First-principles data

crystal & symmetry & functional & effective density of valence states at 300 K [per cm³] & distance to the next valence band of its spin [eV] & distance to the valence top of the other spin [eV] \\
\hline
MnCaCs$_{2}$F$_{6}$ & No. 225 & r2SCAN+U & 1.7e+21 & 0.00 & 2.71 \\
NaCu(CO3)2 & R-3 & r2SCAN & 9.8e+20 & 0.06 & 0.07 \\